[HSE06 + SOC] ThPtSn [F-43m]: 600 K conductivity-to-relaxation-time ratio (undoped) = 0.0016 ×10¹⁸ per Ω m s, 900 K conductivity-to-relaxation-time ratio (undoped) = 0.066 ×10¹⁸ per Ω m s
[r²SCAN+rVV10 with HSE06 band edges] chalcopyrite cadmium tin diarsenide [I-42d, no. 122], In replacing Cd (In_Cd), in the growth that favours it most (remark: further charges may be stable): charge-state +1 formation energy (EF at the VB maximum) = -0.36 eV, charge-state 0 formation energy (EF at the VB maximum) = -0.10 eV
[r²SCAN+U] TiTaV2O6 [P1]: modulus of elasticity in shear = 75.3 GPa, Young's modulus (Y) = 199 GPa, negative ratio of transverse to axial strain = 0.32, theoretical density = 6.42 g/cm3, modulus of hydrostatic compression = 183 GPa, AU = 0.40
[r²SCAN+rVV10 shifted to the HSE06 gap] AgZnGaTe3 [Cm, no. 8]: static index of refraction (electronic only) = 2.97, high-frequency dielectric constant = 8.79, n(589 nm) = 3.33, long-wavelength Δn = 0.045, birefringence at 589 nm = 0.510, direct optical absorption onset E_onset at 1 μm⁻¹ = 1.20 eV
[r²SCAN+U] LiUF4 [C2/c, no. 15]: total magnetic moment per atom = 0.0 μB per atom
[r²SCAN shifted to the HSE06 gap] TlRuF6 [R-3m, no. 166]: calculated onset–gap separation (E_onset − E_gap) = 0.17 eV, direct optical absorption onset E_onset at 10 μm⁻¹ = 3.03 eV, direct absorption coefficient at 589 nm = 0.00 per μm, maximum theoretical PV efficiency for a 0.5-micrometer-thick absorber (direct absorption only) = 6.6 %
[DFT (r2SCAN)] Dy2NiSi2 [C2/m]: bulk elastic modulus = 106 GPa
[DFT (r2SCAN)] Ti9Re7Ni2 [P-31m]: V/N = 15 A^3/atom
[DFT (r2SCAN)] K3Y2BiO6 [C2/m]: valence-band separation Ev1 − Ev2 = 0.98 eV
[AM05] Cs2CrClBr5 [I4mm, no. 107], no spin: N(E) within ~0.4 eV of EF = 0.905 states/eV per atom
[DFT-PBEsol] (110) Ba2Rh surface [P4_2/mnm, no. 136], 10.1 Å film: specific surface energy = 0.4 J/m²
[DFT (r2SCAN)] LaCo5Ge3 [Cmcm, no. 63]: bulk elastic modulus = 130 GPa
[DFT (r2SCAN)] monazite-type strontium selenate: elastic constant C44 = 29.3 GPa, elastic constant C55 = 23.4 GPa, elastic constant C66 = 25.4 GPa, elastic constant C15 = 0.4 GPa, elastic constant C25 = -7.5 GPa, elastic constant C35 = -7.8 GPa
[DFT (r2SCAN)] Y2CuZn3Ga4 [P-4m2, no. 115]: V/N = 18 A^3/atom
[DFT (r2SCAN)] 3C-carborundum [F-43m, no. 216], diffusion of the S_Si-V_Si complex, q=+1, unpaired electrons: 1: migration barrier for 3D percolation = 5.63 eV, energy at the top of the highest solute-atom jump = 1.48 eV
[PET-MAD-S 1.6 (machine-learned potential)] WC-type molybdenum mononitride, +2.25% shear strain between [1-100] and [11-20]: E_strain = 1.909 meV/atom, shearing stress = 2.731 GPa